{"formula": "K3NiO2(SeO3)", "sg": "P-1, No. 2", "xc": "r²SCAN+U", "magnetic moment [μB/formula unit]": 0.00}
{"formula": "Fe2Pd6Ga", "sg": "C2/m, No. 12", "xc": "r2SCAN meta-GGA", "magnetic moment [μB per formula unit]": 7.57}
{"formula": "K4Mn3F12", "sg": "I4/mmm", "xc": "r²SCAN+U", "magnetic moment per formula unit [μB]": 0.00}
{"formula": "Rb3ScCr2Se6", "sg": "C2/m, No. 12", "xc": "r²SCAN+rVV10", "total magnetic moment [μB per formula unit]": 6.0}
{"formula": "ZnCoTe2O6", "sg": "P21/c, No. 14", "xc": "PBE0", "remark": "another spin order may be lower", "net moment [μB/formula unit]": 3.0}
{"formula": "CsTh6Al9Si7As2", "sg": "P-6m2, No. 187", "xc": "r2SCAN meta-GGA", "total spin moment [μB/formula unit]": 0.00}
{"formula": "Li24FeNb7O28", "sg": "P1, No. 1", "xc": "r2SCAN meta-GGA", "remark": "the magnetic order is undecided", "total magnetic moment [μB per formula unit]": 0.00}
{"formula": "RaOs2O6", "sg": "P-1", "xc": "r2SCAN meta-GGA", "total magnetic moment [μB per formula unit]": 0.00}
{"formula": "NiAl2S4", "sg": "C2/m, No. 12", "xc": "DFT (PBEsol)", "total magnetic moment per formula unit [μB]": 0.00}
{"formula": "BiSF", "sg": "P213, No. 198", "xc": "DFT (PBE)", "magnetic moment [μB/formula unit]": 0.00}
{"formula": "MnInAl2", "sg": "I4/mmm, No. 139", "xc": "PBEsol+SOC", "remark": "other calculations of this phase find no net moment", "net moment per formula unit [μB]": 1.93}
{"formula": "CsBa3Si4", "sg": "Pmmn, No. 59", "xc": "r²SCAN+rVV10", "total spin moment [μB/formula unit]": 0.00}
{"formula": "Ti3Pt4Al", "sg": "Pmma, No. 51", "xc": "r2SCAN meta-GGA", "magnetic moment [μB/formula unit]": 0.00}
{"formula": "MgMnF4", "sg": "Cmmm, No. 65", "xc": "BLYP+U", "total spin moment [μB/formula unit]": 5.00}
{"formula": "UPd2Ge2", "sg": "I4/mmm, No. 139", "xc": "rVV10", "remark": "not the ground state", "net magnetic moment [μB/formula unit]": 2.52}
{"formula": "FeSe", "sg": "P63/mmc, No. 194", "xc": "r²SCAN+rVV10", "remark": "other calculations of this phase find no net moment", "total magnetic moment [μB/formula unit]": 2.67}
{"formula": "Ga24SnSi7C8N24", "sg": "Cm", "xc": "r²SCANh", "magnetic moment [μB/formula unit]": 0.00}
{"formula": "SrEuGe2N4", "sg": "I-4, No. 82", "xc": "r2SCAN meta-GGA", "total spin moment [μB/formula unit]": 7.00}
{"formula": "Li2BeO2", "sg": "C2/c, No. 15", "xc": "r2SCAN meta-GGA", "total spin moment [μB/formula unit]": 0.00}
{"formula": "Zn16MnHf15O48", "sg": "R3, No. 146", "xc": "r2SCAN meta-GGA", "remark": "the magnetic order is undecided", "net magnetic moment [μB/formula unit]": 3.00}
{"formula": "MgPd2Sn", "sg": "Fm-3m, No. 225", "xc": "DFT (PBE)", "magnetic moment [μB/formula unit]": 0.00}
{"formula": "Mg2NiIrO6", "sg": "P-1, No. 2", "xc": "r²SCAN+U", "net moment [μB/formula unit]": 0.00}
{"formula": "KCuHg2I6", "sg": "C2, No. 5", "xc": "r²SCAN+rVV10", "total magnetic moment [μB/formula unit]": 0.00}
{"formula": "WMnZnAl9", "sg": "P-6m2, No. 187", "xc": "DFT (PBE)", "remark": "another spin order may be lower", "magnetic moment [μB/formula unit]": 1.35}
{"formula": "PaNiAg4", "sg": "F-43m", "xc": "r2SCAN meta-GGA", "remark": "the magnetic order is undecided", "magnetic moment [μB per formula unit]": 0.43}
{"formula": "Zr2WO7", "sg": "I4/mcm, No. 140", "xc": "r²SCAN+rVV10", "magnetic moment [μB per formula unit]": 0.00}
{"formula": "LaGaWO6", "sg": "P63/m, No. 176", "xc": "r2SCAN meta-GGA", "total spin moment [μB/formula unit]": 0.00}
{"formula": "alpha-LaB3O6", "xc": "HSE06 hybrid DFT", "total magnetic moment [μB per formula unit]": 0.00}
{"formula": "CoTi2Al", "sg": "R3m, No. 160", "xc": "DFT (PBE)", "magnetic moment [μB/formula unit]": 0.24}
{"formula": "B2 NiMn", "sg": "Pm-3m, No. 221", "xc": "rSCAN", "magnetic moment [μB/formula unit]": 4.74}
{"formula": "NaCaCu2H6", "sg": "Fm-3m, No. 225", "xc": "r2SCAN meta-GGA", "net magnetic moment [μB per formula unit]": 0.00}
{"formula": "GaRuO3", "sg": "P-1", "xc": "r2SCAN meta-GGA", "remark": "the magnetic order is undecided", "total spin moment per formula unit [μB]": 1.0}